compound & symmetry & method & predicted lowest Ce³⁺ 4f → 5d excitation energy [eV] \\
\hline
CaY$_{2}$BeO$_{5}$ & P2$_{1}$/c & r2SCAN+U ΔSCF, scaled to measurement & 3.05 \\
Y$_{2}$AlSiO$_{5}$N & C2 & r2SCAN+U ΔSCF, scaled to measurement & 3.48 \\